Calculated properties

Task: estimate the DFT (r2SCAN) result for Sr2AlNbO6 [P4/mmm].
Answer: unit cell volume (Z = 1) 120.4 Å³

Task: estimate the DFT (r2SCAN) result for Na2Ni2O4I [P-1].
Answer: unit cell volume (18 atoms) 266.0 Å³

Task: estimate the DFT (r2SCAN) result for SrCoMoN3 [P2_1/c, no. 14].
Answer: unit cell volume 350.2 Å³ and number of formula units Z 4

Q: What does GAM give for Zr4FeAl2O [P-3m1]?
A: The unit cell volume (Z = 1) is 137.7 Å³.